First-principles data

formula	symmetry	method	remark	net magnetic moment [μB/formula unit]
Hf2Ni7Si5	I4/mmm	DFT (r2SCAN)	-	0.00
Pd3CdH	Pm-3m	DFT (r2SCAN)	-	0.00
TaOsIr	I41/amd	DFT (r2SCAN)	-	0.00
pyrite-type RhSe2	Pa-3	PBE+D3	-	0.00
MgPtAu	Cmmm	DFT (r2SCAN)	-	0.00
CrMoO6	P-1	r2SCAN+rVV10	-	0.00
TbMgGa3	Cmcm	DFT (r2SCAN)	4f moments left out	0.00
W2VO6	P42/mnm	MVS	other calculations of this phase find no net moment	2.87
PtCdAl2	Cmcm	DFT (r2SCAN)	-	0.00
full-Heusler Cu2MnIn	-	PBE0	-	4.22
NaPt2H6	P4/mmm	DFT (r2SCAN)	-	0.00
AgCuAl2S4	I-42m	hybrid DFT (HSE06)	-	0.00
Ba2SrRe2O8	R-3m	optB88-vdW	not the ground state	3.99
CsSbAsS4	P-1	r2SCAN+rVV10	-	0.00
TlBiS2	R-3m	r2SCAN+rVV10	-	0.00
NdCdPO	R-3m	DFT (r2SCAN)	4f moments left out	0.00
Nb4NiB	P4/mcc	DFT (r2SCAN)	-	0.00
AuSb	Fm-3m	DFT (r2SCAN)	-	0.00
Ti2Ga	P63/mmc	DFT (r2SCAN)	-	0.74
CdIn4Sb4Se	Cm	r2SCAN+rVV10	-	0.00
HfNb3Zn8	P3m1	DFT (r2SCAN)	-	0.00
ReBe2	Fd-3m	DFT (r2SCAN)	-	0.00
RbSmSe2	R-3m	r2SCAN+rVV10	4f moments left out	0.00
V5C2N3	I4/mmm	DFT (r2SCAN)	-	0.00